Computed values

With PET-MAD-S 1.6 (machine-learned potential), we obtain for Ru3Al5 intermetallic in P2/m (remark: without LO-TO splitting) a top optical phonon of 399 cm⁻¹.
Calculations on mobile holes (h⁺) in lead tin telluride (Pb3SnTe4) in P4/mmm with r2SCAN + SOC (remark: The undoped crystal's own electrons and holes change the coefficient by 10 μV/K or more up to 10¹⁹ per cm³ at 300 K, up to 10¹⁹ at 600 K and up to 10²⁰ at 900 K, and the second set's often at heavier doping and lower temperature too. Those values, of which some even have their sign reversed, hang on the gap, and on giving electrons and holes the same relaxation time. r2SCAN usually makes a gap too narrow. HSE06 gives these bands a gap of 0.06 eV) yield a highest power factor over relaxation time (300 K) of 29 ×10¹⁰ W/(m K² s), a highest power factor over relaxation time (600 K) of 63 ×10¹⁰ W/(m K² s) and a highest power factor over relaxation time (900 K) of 93 ×10¹⁰ W/(m K² s).
Calculations on ternesite (Ca5Si2O8(SO4)) with r2SCAN (remark: without LO-TO splitting) yield a top optical phonon of 1185 cm⁻¹.
Calculations on HfSiO4 (100) (I41/amd) covered by Ni3Sn4 (20-1) (C2/m) with r2SCAN+rVV10 with HSE06 band edges (remark: this method failed a lab check: a barrier's change between two metals on one substrate) yield an electron barrier of 2.54 eV and a hole barrier of 4.75 eV.
Calculations on Zn3In5 intermetallic in Cmmm with r2SCAN yield a mean Bader charge (Zn) of -0.06 e and a mean Bader charge (In) of 0.04 e.
With r2SCAN, we obtain for SrPt2GaSn intermetallic in P21/m (remark: elastically unstable) an elastic constant (C11) of 129 GPa, an elastic constant (C12) of 67.3 GPa, an elastic constant (C13) of 95.7 GPa, an elastic constant (C22) of 139 GPa, an elastic constant (C23) of 92.3 GPa and an elastic constant (C33) of 116 GPa.
Calculations on SrCa3Pd intermetallic in Pm with r2SCAN yield a volume of 36.6 Å³ per atom.
With r2SCAN, we obtain for Y5Ge2O12 in C2/m (-3.6% [100] uniaxial strain) a longest distance from Y to its first shell of neighbours of 2.389 Å and a mean transverse strain of 1.262 %.